r2SCAN gives Sr7Ti6GeO21 (#148) a net magnetic moment μ of 0.00 μB/atom.
optB86b-vdW gives rhombohedral germanium selenide (#160) a net magnetic moment μ of 0.00 μB/atom.
r2SCAN+U gives chromium antimonate (#65) a net magnetic moment μ of 0.00 μB/atom.
r2SCAN predicts that LiAuAl (P63/mmc) has a net magnetic moment μ of 0.00 μB/atom.